Computed values

At the DFT (PBEsol) level, Fe₄ZnGa₃ (R3̄m) shows a volume of the unit cell (hexagonal axes, Z = 3) of 280.0 Å³.
At the PBE+D3(BJ) level, W₃VS₈ (P6̄m2) shows a volume of the unit cell (12 atoms) of 206.1 Å³ and a volume per atom of 17.18 Å³.
At the optB88-vdW level, LaPtPb2Si (I4mm) shows a volume of the unit cell of 258.7 Å³ and a number of formula units Z of 2.
At the SevenNet-0 (machine-learned potential) level, Ag₃TiF₇ (Cm) shows a volume of the unit cell of 343.5 Å³ and a number of atoms in the cell of 22.
At the BEEF-vdW level, Co₂Ni₄Al₉ (R3) shows a volume of the unit cell (hexagonal axes) of 624.9 Å³ and a number of formula units Z of 3.
At the HSE06+D3 level, Ag₃InAl₂Te₆ (I4̄) shows a volume of the unit cell of 1451 Å³ and a number of formula units Z of 4.
At the r2SCAN+rVV10 level, AlBN2 (Pmm2) shows a volume of the unit cell of 85.90 Å³ and a number of formula units Z of 2.
At the DFT (r2SCAN) level, Ag(HF₂)F₂ (C2/m) shows a volume of the unit cell of 142.2 Å³ and a number of atoms in the cell of 12.
According to PET-MAD-S 1.6 (machine-learned potential), Ta₄Pt₅Pd (P4/mmm) has a volume of the unit cell (10 atoms) of 159.5 Å³.
At the DFT (r2SCAN) level, Mg₂Sc₂Cu (I4/mmm) shows a volume of the unit cell (10 atoms) of 206.8 Å³.
At the vdW-DF2 level, TiNAt (Pmmn) shows a volume of the unit cell of 145.4 Å³ and a number of atoms in the cell of 6.
At the DFT (PBE) level, InGaPSb (P3m1) shows a volume of the unit cell of 112.6 Å³ and a number of atoms in the cell of 4.
At the MACE-MPA-0 (machine-learned potential) level, chalcopyrite cadmium germanium arsenide (I4̄2d) shows a volume of the unit cell (Z = 4) of 421.4 Å³.
According to DFT (PBEsol), Ga₄As₃Sb (Cm) has a volume of the unit cell of 385.8 Å³ and a number of formula units Z of 2.
At the r2SCAN+U level, Rb₂NiPtF₆ (I4/mmm) shows a volume of the unit cell of 325.0 Å³ and a number of formula units Z of 2.
At the DFT (r2SCAN) level, TaWB₂ (Amm2) shows a volume of the unit cell (8 atoms) of 86.00 Å³.
At the DFT-LDA level, AlIn3O6 (R3) shows a volume of the unit cell (hexagonal axes) of 338.0 Å³ and a number of formula units Z of 3.
According to HSE06+D3, face-centered cubic argon has a volume of the unit cell of 170.1 Å³ and a number of atoms in the cell of 4.
At the PET-OMat-S (machine-learned potential) level, AgRhSi₂ (P2₁/m) shows a volume of the unit cell of 127.9 Å³ and a number of formula units Z of 2.
According to DFT (r2SCAN), LiLaSb (I4/mmm) has a volume of the unit cell (12 atoms) of 335.6 Å³.
At the DFT (r2SCAN) level, Rb₂PdAsP (P2₁/m) shows a volume of the unit cell of 299.2 Å³ and a number of formula units Z of 2.
According to PET-OMat-S (machine-learned potential), Pd2TeSe (P-6m2) has a volume of the unit cell of 81.81 Å³ and a number of formula units Z of 1.
At the DFT (r2SCAN) level, Y₂Mo₂C₃ (C2/m) shows a volume of the unit cell of 208.0 Å³ and a number of formula units Z of 2.
According to Stillinger-Weber (force field), Cd₅HgZn₂Se₈ (P3m1) has a volume of the unit cell (16 atoms) of 422.0 Å³.
At the DFT (PBEsol) level, CdSbGaS₄ (C2) shows a volume of the unit cell (Z = 2) of 344.1 Å³.
According to r2SCAN+rVV10, NaNdS2 (R-3m) has a volume of the unit cell (hexagonal axes, Z = 3) of 287.8 Å³.
According to r2SCAN+rVV10, triamminetrichlororhodium(III) (P2₁/m) has a volume of the unit cell of 341.8 Å³ and a number of atoms in the cell of 32.
At the PBEsol+D3(BJ) level, ordered MgIn₀.₇₅Ga₀.₂₅ (P4/mmm) shows a volume of the unit cell (8 atoms) of 162.8 Å³.
According to PET-MAD-S 1.6 (machine-learned potential), BaMgTe₂ (R3̄m) has a volume of the unit cell (hexagonal axes, Z = 3) of 407.2 Å³.
According to DFT (r2SCAN), HfZrZnAl (I4̄m2) has a volume of the unit cell (8 atoms) of 147.8 Å³.
At the DFT (r2SCAN) level, VSb2 (Fddd) shows a volume of the unit cell of 1000 Å³ and a number of formula units Z of 16.
According to DFT (PBEsol), CsH₂N (Cm) has a volume of the unit cell (Z = 2) of 145.4 Å³ and a volume per atom of 18.17 Å³.